{"formula": "rhombohedral Fe(SO4)2", "sg": "R3", "xc": "hybrid DFT (HSE06)", "calculated min. direct gap [eV]": 0.78}
{"formula": "orthorhombic Au7Ag2In2", "sg": "Immm", "xc": "MACE-MPA-0 (machine-learned potential)", "remark": "without LO-TO splitting", "highest optical phonon frequency at Γ [cm-1]": 135}
{"formula": "rock-salt magnesium selenide", "xc": "DFT (r2SCAN)", "ΔEf [eV per atom]": -1.46, "measured": "formation enthalpy = -272 kJ/mol (NaCl type (B1), 298 K)"}
{"formula": "tetragonal Hf2Ni2Ir2ZnAl", "sg": "P-4m2", "xc": "DFT (r2SCAN)", "wavelength of the reflectance dip [nm]": 580, "dip reflectivity R_dip [%]": 37}
{"formula": "Ba3CdTa2O9", "sg": "P-3m1", "xc": "G0W0+BSE", "Eb^exc of the direct-exciton ground state [eV]": 0.734, "first bright exciton energy EX [eV]": 4.922, "real part of the complex refractive index at 589 nm with excitonic effects": 2.191}
{"formula": "SrGaSnH", "sg": "P3m1", "case": "119Sn Mössbauer spectrum", "xc": "DFT (r2SCAN)", "Sn isomer shift relative to CaSnO3 or SnO2 [mm/s]": 1.82, "ΔEQ(Sn) [mm/s]": 1.07, "principal EFG component Vzz at the Sn site [×10²¹ V/m²]": -12.9, "EFG asymmetry parameter η at the Sn site": 0.00}
{"formula": "monoclinic thallium zinc phosphate (TlZnPO4)", "sg": "P21", "xc": "DFT (r2SCAN)", "ΔEf [eV per atom]": -2.00}
{"formula": "orthorhombic technetium hexafluoride (TcF6)", "sg": "Pnma", "xc": "hybrid DFT (HSE06)", "maximum absolute site-projected moment within Tc spheres [μ_B]": 0.53}
{"formula": "BiMgNi2O6", "sg": "R3", "xc": "hybrid DFT (HSE06)", "maximum absolute site-projected moment within Ni spheres [μ_B]": 1.48}
{"formula": "P2/c InTaO4(010) on P42/mnm MgTa2O6(101)", "xc": "r2SCAN+rVV10", "ideal work of separation (W_sep) [J m⁻²]": 1.35, "minimum distance across the interface d_min [Å]": 2.00, "interface dipole barrier [eV]": 0.386}
{"formula": "cubic ZrFeRhAl", "sg": "F-43m", "xc": "DFT (r2SCAN)", "remark": "may be too low, without LO-TO splitting", "maximum phonon wavenumber [cm-1]": 355}
{"formula": "hexagonal LiBeAs", "sg": "P63mc", "case": "(11-20) surface plane, slab thickness = 5.8 Å", "xc": "HISS", "calculated min. direct gap [eV]": 1.796}
{"formula": "monoclinic Ca2Cu3Si", "sg": "Cm", "xc": "DFT (r2SCAN)", "shear modulus [GPa]": 34.4, "Young's modulus [GPa]": 87.6, "Poisson's ratio σ": 0.27, "density [g/cm³]": 4.52, "bulk modulus B [GPa]": 62.5, "Ranganathan–Ostoja-Starzewski anisotropy index": 0.59}
{"formula": "orthorhombic lithium orthoniobate (Li3NbO4)", "sg": "Pmn21", "xc": "DFT (r2SCAN)", "Li root mean square displacement (1D RMSD) at 298 K [Å]": 0.111, "Nb root mean square displacement (1D RMSD) at 298 K [Å]": 0.081, "O root mean square displacement (1D RMSD) at 298 K [Å]": 0.095}
{"formula": "Pu3IBr7", "sg": "Cm", "xc": "hybrid DFT (HSE06)", "calculated band gap in one spin channel [eV]": 5.41}
{"formula": "tetragonal CrFe2ZnN", "sg": "P4/mmm", "xc": "MACE-MPA-0 (machine-learned potential)", "lowest optical-branch frequency at the BZ center (negative for an imaginary mode) [cm-1]": 109.0}
{"formula": "Pm-3n V3Sn(110) on P-6m2 WC(11-20)", "xc": "r2SCAN+rVV10", "ideal work of separation (W_sep) [J m⁻²]": 6.26, "minimum distance across the interface d_min [Å]": 1.92, "contact potential [eV]": -0.824}
{"formula": "monoclinic Pd3Cu4Au2", "sg": "C2/m", "xc": "DFT (r2SCAN)", "shear modulus [GPa]": 49.8, "Young's modulus [GPa]": 136, "Poisson's ratio σ": 0.37, "density [g/cm³]": 12.7, "bulk modulus B [GPa]": 169, "Ranganathan–Ostoja-Starzewski anisotropy index": 1.6}
{"formula": "triclinic CsLaCd2Cl8", "sg": "P-1", "xc": "r2SCAN+rVV10", "calculated min. direct gap [eV]": 4.21}
{"formula": "tetragonal Ag2InAlSe4", "sg": "I-4", "case": "silver vacancy, direct coordinates 0 0.5 0.25, Wyckoff symbol 2c", "xc": "r2SCAN+rVV10 with HSE06 band edges", "trap level Et − Ev (0/1-) [eV]": 0.09, "trap depth Ec − Et (0/1-) [eV]": 1.52}
{"formula": "orthorhombic HfZr2", "sg": "Cmcm", "xc": "DFT (r2SCAN)", "reflectivity for light of wavelength 450 nm [%]": 60, "reflectivity for light of wavelength 550 nm [%]": 63, "reflectivity for light of wavelength 633 nm [%]": 60, "reflectivity for light of wavelength 650 nm [%]": 60}
{"formula": "orthorhombic NbW3Mo2", "sg": "Imma", "xc": "DFT (r2SCAN)", "ρλ figure of merit along the worst transport axis [×10⁻¹⁶ Ω m²]": 9.35}
{"formula": "orthorhombic Au2Ag6Bi", "sg": "Immm", "case": "pressure: 1.5 GPa", "xc": "DFT (PBEsol)", "volume per atom [Å³ per atom]": 17.8}
{"formula": "tetragonal MgCd2HgS4", "sg": "I-42m", "case": "-0.5% (001) biaxial strain", "xc": "DFT (PBEsol)", "remark": "doubtful", "average electronic part of the relative permittivity": 6.308, "long-wavelength index of refraction (isotropic average)": 2.511}
{"formula": "tetragonal ordered Ba0.8Ca0.2O", "sg": "I4/m", "xc": "MACE-MPA-0 (machine-learned potential)", "volume per atom [Å³ per atom]": 20.3}
{"formula": "monoclinic AuIn5Te8", "sg": "C2", "xc": "r2SCAN+rVV10 and r2SCAN", "remark": "signs depend on the cell's orientation", "piezo coefficient d14 [pC/N]": -1.8, "piezo coefficient d16 [pC/N]": -7.3, "piezo coefficient d21 [pC/N]": -4.7, "piezo coefficient d22 [pC/N]": 1.2, "piezo coefficient d23 [pC/N]": 3.8, "piezo coefficient d25 [pC/N]": -2.7}
{"formula": "monoclinic CsRbReS4", "sg": "P21/m", "xc": "r2SCAN+rVV10", "ħω_p [eV]": 0.67, "square root of the mean-square Fermi velocity [×10⁵ m/s]": 1.08, "ρ0 × λ [×10⁻¹⁶ Ω m²]": 129, "plasma frequency along the direction where it is lowest [eV]": 0.49, "plasma frequency along the direction where it is highest [eV]": 0.86, "ρ × λ (best axis) [×10⁻¹⁶ Ω m²]": 85.0}
{"formula": "B3P2Sb", "sg": "Imm2", "xc": "DFT (PBEsol)", "vt (polycrystal) [km s⁻¹]": 5.366, "elastic-constant Debye temperature TD [K]": 739.5}
{"formula": "orthorhombic YAu3", "sg": "Pmmn", "xc": "PET-OMATPES (a learned potential that was trained on r2SCAN), at its own relaxed structure and not DFT's", "ΔEf [eV per atom]": -0.77}
{"formula": "Fe3Co3Pt2", "sg": "Fmmm", "xc": "DFT (r2SCAN)", "remark": "doubtful: it relaxed to a cell whose proportions differ from the given one's by over 8%", "volume per atom [Å³ per atom]": 12.7}
{"formula": "monoclinic SrSbAs2", "sg": "C2/m", "xc": "DFT (r2SCAN)", "mean Sb–neighbor distance (2 nearest neighbors) [Å]": 2.614, "mean As–neighbor distance (2 nearest neighbors) [Å]": 2.533}
{"formula": "trigonal silicon diiodide (SiI2)", "sg": "P-3m1", "xc": "r2SCAN+rVV10", "volume per atom [Å³ per atom]": 34.1}